Computed values

Formula, Space group, Functional, Result
Sr-Mg-Ir compound Sr2MgIr2, C2/c, DFT-r2SCAN, mean Bader atomic volume of strontium 19.7 Å^3; mean Bader atomic volume of magnesium 8.8 Å^3; mean Bader atomic volume of iridium 36.6 Å^3
BaCu, P63/mmc, r2SCAN+rVV10, mean Bader atomic volume of barium 45.6 Å^3; mean Bader atomic volume of copper 24.0 Å^3
Pt-Au-Zn compound PtAu14Zn, Amm2, DFT-r2SCAN, mean Bader atomic volume of platinum 18.1 Å^3; mean Bader atomic volume of gold 17.5 Å^3; mean Bader atomic volume of zinc 11.5 Å^3
YZr2InN (yttrium zirconium indium nitride), P4/mmm, DFT-r2SCAN, mean Bader atomic volume of yttrium 15.6 Å^3; mean Bader atomic volume of zirconium 17.9 Å^3; mean Bader atomic volume of indium 32.8 Å^3; mean Bader atomic volume of nitrogen 13.4 Å^3